formula & symmetry & functional & result & experiment \\
\hline
Al$_{4}$SiO$_{8}$ & C2/m & r2SCAN & density 3.55 g/cm³; energy above competing phases 61 meV/atom; cohesive energy 6.40 eV/atom & Al4SiO8 (mullite): density 3.05 g/cm³ (white fused mullite, 75.6% Al2O3) \\
Y$_{2}$Zr$_{2}$N$_{3}$ & C2/m & r2SCAN & density 6.16 g/cm³; energy above competing phases 41 meV/atom; states at Fermi level 0.34 per eV per atom & - \\